## Ba3Lu2O6 (space group R-3c, rhombohedral)
r2SCAN meta-GGA results
unit cell volume (hexagonal axes, Z = 6): 1141 Å³

## ScVO3 (space group Pnma)
r2SCAN meta-GGA results
conventional cell volume (Z = 4): 203.6 Å³
volume per atom: 10.18 Å³

## SrMg6Sn2 (space group P4/mmm)
r2SCAN meta-GGA results
cell volume V (9 atoms): 232.2 Å³

## WP (tungsten monophosphide) (space group P-6m2, hexagonal)
DFT (PBEsol) results
volume of the conventional unit cell (2 atoms): 28.56 Å³
volume per atom: 14.28 Å³

## simple cubic elemental silicon
DFT-LDA results
unit cell volume: 15.76 Å³
number of atoms in the cell: 1

## VNiZn (space group I4mm)
r2SCAN meta-GGA results
conventional cell volume: 74.04 Å³
number of atoms in the cell: 6

## Y3Si6N11 (space group P4bm, tetragonal)
PET-MAD-S 1.6 (machine-learned potential) results
cell volume V: 473.9 Å³
number of atoms in the cell: 40

## Ta3BC2 (space group Cmcm, orthorhombic)
revTPSS results
unit-cell volume (Z = 4): 266.6 Å³

## Cu2NiSnO4 (space group P2/m)
PET-OMat-S (machine-learned potential) results
cell volume: 100.8 Å³
number of formula units Z: 1
volume per atom: 12.60 Å³

## LiAsO2 (lithium metaarsenite) (space group P3m1, trigonal)
SevenNet-0+D3(BJ) (machine-learned potential) results
cell volume (4 atoms): 50.71 Å³

## PdPtSbI (space group P3m1, trigonal)
DFT (PBE) results
unit-cell volume (4 atoms): 92.27 Å³
volume per atom: 23.07 Å³

## SnSiGe2 (space group P-4m2, tetragonal)
GFN1-xTB (tight binding) results
conventional cell volume: 101.0 Å³
number of formula units Z: 1

## LaY2Cd3 (space group P-3m1)
r2SCAN meta-GGA results
unit-cell volume: 165.8 Å³
number of atoms in the cell: 6
volume per atom: 27.64 Å³

## CoNi5 (space group P4/mmm, tetragonal)
r2SCAN meta-GGA results
unit cell volume (6 atoms): 63.30 Å³

## braunite Mn7SiO12
r²SCAN+U results
unit cell volume (160 atoms): 1682 Å³

## Ti3Mg5 (space group Pmmm, orthorhombic)
PET-OMat-S (machine-learned potential) results
unit cell volume (Z = 1): 160.2 Å³

## LiSrSb (space group P4/nmm)
PET-MAD-S 1.6 (machine-learned potential) results
unit-cell volume: 166.4 Å³
number of formula units Z: 2

## KAl2Ga (space group F-43m)
SCAN results
cell volume V: 348.6 Å³
number of formula units Z: 4

## W2Mo2SeS7 (space group Cm, monoclinic)
GFN1-xTB (tight binding) results
conventional cell volume: 420.3 Å³
number of formula units Z: 2
volume per atom: 17.51 Å³

## In4Ga3N3As4 (space group R3m, rhombohedral)
PET-OMAD-S (machine-learned potential) results
volume of the unit cell (hexagonal axes, 42 atoms): 845.2 Å³
volume per atom: 20.12 Å³

## Pb16HgZr15O48 (space group R3, rhombohedral)
HSE06 hybrid DFT results
cell volume V (hexagonal axes, 240 atoms): 3475 Å³
volume per atom: 14.48 Å³

## ordered Mg0.5Cd0.5Se (space group R-3m, rhombohedral)
SevenNet-0 (machine-learned potential) results
cell volume V (hexagonal axes): 268.5 Å³
number of atoms in the cell: 12
volume per atom: 22.38 Å³

## AlPN2 (space group C2/m, monoclinic)
rev-vdW-DF2 results
unit-cell volume (16 atoms): 198.7 Å³
volume per atom: 12.42 Å³

## Ti2MnPt3 (space group P4/mmm, tetragonal)
r2SCAN meta-GGA results
conventional cell volume: 90.96 Å³
number of formula units Z: 1

## Bi2CdS4 (space group C2/m, monoclinic)
PBE+D3 results
conventional cell volume: 670.6 Å³
number of formula units Z: 4

## CaLa2Zn (space group Immm)
r2SCAN meta-GGA results
volume of the conventional unit cell: 252.2 Å³
number of formula units Z: 2

## In2SnSe3 (space group P21/m)
rev-vdW-DF2 results
unit-cell volume: 319.3 Å³
number of atoms in the cell: 12
volume per atom: 26.61 Å³

## Ca2LuTaN4 (space group P2/c, monoclinic)
HSE06 hybrid DFT results
volume of the conventional unit cell (Z = 2): 209.4 Å³

## Cl (elemental chlorine) (space group I4/mmm, tetragonal)
r²SCAN+rVV10 results
volume of the unit cell (2 atoms): 44.29 Å³

## In3GaSe3S (space group Cm)
rev-vdW-DF2 results
unit cell volume (16 atoms): 444.3 Å³

## ZrSnCl6 (space group P-31m)
rev-vdW-DF2 results
unit cell volume (Z = 1): 242.5 Å³
volume per atom: 30.31 Å³

## NbV4Co (space group F-43m)
optPBE-vdW results
cell volume (24 atoms): 341.2 Å³